Simulation summary

1. InGaAlN3 in P63mc, point defect In_Al^×, 48-site supercell, all Δμ = 0 relative to the elemental phases: PET-OMat-S (machine-learned potential) ΔE_f 2.91 eV